Simulation summary

Calculations on MnNi9Sn2 (P4/mmm) with DFT (r2SCAN) yield a Vzz at the Mn nucleus of 0.41 ×10²¹ V/m², a Mn-site field-gradient asymmetry parameter of 0.00, an absolute value of the nuclear quadrupole coupling constant of manganese of 3.29 MHz, a maximum manganese nuclear quadrupole resonance (NQR) frequency of 0.986 MHz, a Vzz at the Sn nucleus of 0.80 ×10²¹ V/m² and a Sn-site field-gradient asymmetry parameter of 0.00.
With r2SCAN+rVV10, we obtain for monoclinic AuAgTeSe3 (P21/m, monoclinic) a stiffness matrix element C46 of 6.7 GPa.
Calculations on tetragonal Ga5H9 (I4mm, tetragonal) (at 1 GPa) with HSEsol yield a theoretical minimum direct energy gap of 3.137 eV and an optical transition energy (median) of 5.987 eV.
Calculations on Cu2CoSiTe4 (I-42m) with DFT (r2SCAN) yield a net magnetization of 0.0 Bohr magnetons per atom.
Calculations on hexagonal Zn3Ni2Ca (P6/mmm, hexagonal) with DFT (r2SCAN) yield a total e–ph coupling constant of 0.32, a percentage of the electron-phonon coupling constant λ from the three lowest branches of 11 %, a superconducting transition temperature of 0.00 K, a superconducting critical temperature Tc (anisotropic calculation) of 0.00 K, a phonon-enhanced Sommerfeld coefficient of 11 mJ/(K² mol of formula units) and an electronic density of states N(EF) for both spin directions of 0.56 per eV per atom.
With DFT (r2SCAN), we obtain for P on Ge's site next to a vacancy of Ge in alpha-quartz GeO2 (P3121) (remark: P_Ge–v_Ge(-3) may not be converged; P_Ge–v_Ge can rearrange into a lower defect; v_Ge(-4) may not be converged; v_Ge can rearrange into a lower defect) a binding energy (energy released on pairing) for P_Ge^{•} + V_Ge′′′′ → (P_Ge–V_Ge)′′′ of 2.69 eV.
Calculations on orthorhombic Ca2SrBa (Cmcm, orthorhombic) with DFT (r2SCAN) yield a Vzz at the Ba nucleus of -1.18 ×10²¹ V/m², a Ba-site field-gradient asymmetry parameter of 0.82, an absolute value of the nuclear quadrupole coupling constant of barium of 6.72 MHz, a maximum barium nuclear quadrupole resonance (NQR) frequency of 3.72 MHz, a Vzz at the Sr nucleus of 0.88 ×10²¹ V/m² and a Sr-site field-gradient asymmetry parameter of 0.22.
Calculations on the CoSi2(111)/1L ZrNCl junction with r2SCAN+rVV10 yield an ideal work of separation (unrelaxed) of 0.296 J/m², a height of the monolayer above the substrate surface of 3.209 Å, a work function Φ of the contact of 5.063 eV and an E_vac(with sheet) − E_vac(without sheet) of -0.127 eV.
With r2SCAN+rVV10, we obtain for cubic BaGe2S5 (Fd-3m, cubic) a mean energy of the filled sulfur 3p states measured from the valence band edge of -1.89 eV.
Calculations on TlPdSe (C2/m) with r2SCAN+rVV10 yield a ⟨q_Bader⟩(Tl) of 0.42 e, a ⟨q_Bader⟩(Pd) of -0.01 e and a ⟨q_Bader⟩(Se) of -0.41 e.
Calculations on Bi2RuO5 (P21/c) with DFT (r2SCAN) yield a me* of 6.00 m0.
With DFT (r2SCAN), we obtain for amorphous (B2O3)0.523(La2O3)0.346(SiO2)0.131 (remark: a learned potential made the glass) a static dielectric constant ε0 of 11.7.